chromium vanadate [Imma, no. 74] was studied in hybrid DFT (HSE06), where its theoretical band-gap energy equals 2.1 eV. As measured, CrVO4 (phase II) has a band gap of 2.6 eV.

Within r2SCAN+U+rVV10 and HSE06, Cs₂CoI₄ [Pnma, no. 62] is found to have a static dielectric constant ε0 of 8.

ordered ZrSb₀.₅As₀.₅ [R3m, no. 160] was studied in DFT (r2SCAN), where its plasma energy ħω_p equals 0.96 eV, its root-mean-square Fermi velocity equals 3.06 ×10⁵ m/s, its resistivity–mean free path product (ρλ) equals 177 ×10⁻¹⁶ Ω m², its smallest intraband plasma frequency equals 0.70 eV, its largest intraband plasma frequency equals 1.06 eV and its figure of merit ρλ along the optimal transport axis equals 146 ×10⁻¹⁶ Ω m².

Sr3HfTi2O9 [P-3m1] was studied in hybrid DFT (HSE06), where its theoretical minimum direct energy gap equals 4.00 eV, its theoretical band gap including spin-orbit coupling equals 3.77 eV and its theoretical minimum direct band gap with spin-orbit coupling equals 4.00 eV.

Within DFT (r2SCAN), PbSn₂ZnS₄ [Cm, no. 8] is found to have a volume per atom of 26 A^3/atom.

Within r2SCAN+rVV10, the SrSn(010)/Sb₂TeSe₂(0001) interface is found to have a shortest distance across the interface of 3.22 angstrom.

Within DFT (r2SCAN), Y₂Pd₂Si₃ [Cmcm, no. 63] is found to have a NN Si–Si separation of 2.34 angstrom, a nearest-neighbour bond length d(Pd–Si) of 2.48 angstrom and a nearest-neighbour bond length d(Y–Si) of 2.93 angstrom.

Within hybrid DFT (HSE06), Mg₂ZnCd₃O₆ [P1, no. 1] (remark: doubtful: it includes the strain energy of another functional's geometry) is found to have a ΔE_mix vs. Cc MgZn₂O₃ and Cc MgCd₂O₃ of 11.59 meV per atom.

Within DFT (r2SCAN), AgIrS₂ [R3̄m, no. 166] is found to have a rigidity modulus of 29.0 GPa, a Young's modulus of elasticity of 79.9 GPa, a Poisson ratio (ν) of 0.38, a calculated density of 7.71 g/cm3, a K of 106 GPa and a universal elastic anisotropy (AU) of 4.9.

Within hybrid DFT (HSE06), Na_Hf in Hf₃₃.₃₃O₆₆.₆₇ glass (at.%) (mean over sites) (remark: this method missed its lab check; a learned potential made the glass; only 2 of 6 sites gave a value) is found to have an unrelaxed charge transition level from E_VBM, -3 → -2 in the -3 geometry of 0.31 eV and a vertical charge transition level below the CBM, charge -3 to -2 of 5.22 eV.

Within rev-vdW-DF2, PbB₂F₈ [P3̄m1, no. 164] is found to have a theoretical Eg (direct) of 5.829 eV.

Within DFT (r2SCAN), La₈In₂Bi [C2/m, no. 12] is found to have a L* (CIELAB colour) of 84, a CIELAB a* (+ red, − green) of -2, a yellowness (b*) of 7 and a CIELAB chroma C* of 7.

Within r2SCAN+rVV10 with HSE06 band edges, Sn_As in Ca₄As₃ [Pbam, no. 55] (site 4f at 0 0.5 0.12) (remark: further charges may be stable) is found to have an acceptor ionization energy (0/1-) of 0.22 eV and a (0/1-) defect level below the bottom of the conduction band of 0.91 eV.

RbK2Ag3Bi2 [R-3m] was studied in r2SCAN+rVV10, where its CBM effective mass equals 0.25 m0.

Fm-3m LaSb(100) on I41/amd ScVO4(110) was studied in r2SCAN+rVV10 with HSE06 band edges (remark: this method failed a lab check: a barrier's change between two metals on one substrate), where its Ec − EF at the interface equals 0.36 eV and its EF − Ev at the interface equals 3.78 eV.

Within DFT (PBEsol), Ca₄Cu₈GaGeAs₆ [I4̄2m, no. 121] (remark: doubtful) is found to have a density of states within about 0.4 eV of the Fermi energy of 0.299 states/eV per atom.

Hf₂TiTe₄ [C2/m, no. 12] was studied in r2SCAN+rVV10, where its ρ × λ (worst axis) equals 64.2 ×10⁻¹⁶ Ω m².

Within hybrid DFT (HSE06), AgCuZnSiSe4 [I-4] is found to have a formation energy per atom of -0.5 eV/atom.

Zr₃Ge(0 0 1) surface [P4₂/n, no. 86] was studied in r2SCAN+rVV10, where its vacuum work function equals 3.9 eV.

Within r2SCAN+rVV10, the Pr₂O₂Se(0001)/Si(111) interface, fit 4 is found to have a shortest distance across the interface of 1.73 angstrom.

Within r2SCAN with HSE06 band edges, Ti_Ta in LiTa₃O₈ [C2/c, no. 15] (site 8f at 0.24 0.09 0.75) is found to have a (1-/2-) defect level above the top of the valence band of 4.72 eV and a (1-/2-) defect level below the bottom of the conduction band of 0.22 eV.

Within rVV10, GaSbOS2 [P4/nmm] is found to have a minimum optical phonon frequency ω_min at the Γ point (imaginary modes negative) of -113.3 1/cm.

Within DFT (r2SCAN), gadolinium aluminate [R3̄c, no. 167] is found to have a gap to the next-higher conduction band in the same spin channel of 0.00 eV, a mh of 1.7 m0, a valence band DOS mass of 3.7 m0, an effective DOS Nv (T = 300 K) of 1.8e+20 per cm³ and an energy offset ΔE to the next same-spin valence band of 0.20 eV.

Within r2SCAN+U, LaCoB₃O₇(0 2 1) surface [Cmme, no. 67] (BO₃ termination above B, from the bulk band edges) is found to have a surface EA of 2.9 eV.